Calculated properties

Crystal, Symmetry, Theory, Remark, Result
monoclinic NdMnReO6, No. 7, r2SCAN+U, 4f moments left out, maximum on-site magnetic moment 4.04 Bohr magnetons; μ_0M_s 0.00 T; ferromagnetic stabilization energy relative to the lowest competing magnetic order -24.6 meV per magnetic atom
monoclinic AgZnF4, No. 14, r2SCAN+rVV10, -, maximum on-site magnetic moment 0.55 Bohr magnetons; μ_0M_s 0.00 T; ferromagnetic stabilization energy relative to the lowest competing magnetic order -5 meV per magnetic atom
tetragonal Rb2VNCl5, No. 139, r2SCAN+rVV10, -, maximum on-site magnetic moment 1.30 Bohr magnetons; μ_0M_s 0.00 T
rhombohedral Li3Sc3Nb2C4, No. 166, DFT-r2SCAN, -, maximum on-site magnetic moment 0.08 Bohr magnetons; μ_0M_s 0.05 T; absolute value of the spin polarization at EF 4 %